DFT results

## tetragonal Cs2Sr2AsP in P4mm
r2SCAN+rVV10 results
electron effective mass: 0.29 electron masses

## orthorhombic CdInBr3 in Pnma
r2SCAN+rVV10 results
highest phonon frequency: 173 cm-1
highest longitudinal phonon frequency at gamma: 173 cm-1
mean phonon frequency: 85 cm-1
Debye temperature of the mean phonon frequency: 162 K
widest phonon gap: 0 cm-1
zero point energy: 15.7 meV/atom

## tetragonal Mg3ZnZr4Bi4 in I4mm
HSE06 results
volume: 24 Å³ per atom

## SrCa2ZnO4 in Cmcm
r2SCAN results
bulk modulus: 107 GPa

## SrZrTeO6 in P312, at 3 GPa
HSE06+BSE results
binding energy of the lowest direct exciton: 0.708 eV
reflectance at 589 nm: 10.97 %
refractive index at 589 nm: 1.991

## monoclinic CuV3O9 in C2/c
HSE06 results
computed least direct gap: 2.28 eV

## hexagonal Ba3Sr3Sb4As2 in P-62m
r2SCAN + spin-orbit coupling results
valence spin splitting: 0.00 meV
conduction spin splitting: 0.00 meV

## YCu2/GaSb(110)
r2SCAN results
interface energy: -0.56 J/m²

## TaSi2 on Si(110), with segregated Zr
r2SCAN with HSE06 band edges results
remark: this method failed its lab check
electron barrier: 0.49 eV
hole barrier: 0.63 eV

## HfTa2Sn in P21/m
r2SCAN results
electrons per atom (filled shells, Sn 5p): 3.1
band centre from the Fermi level (filled shells, Sn 5p): -3.18 eV

## monoclinic Rb2ScPuTe4 in P2/m
r2SCAN+rVV10 results
largest spin moment within a sphere: 4.96 μB

## monoclinic CdAu2F12 in C2/c
r2SCAN results
energy above hull: 0.0 meV/atom
cohesive energy: 2.56 eV/atom
density: 5.57 g/cm³
formation energy with spin-orbit coupling: -1.367 eV/atom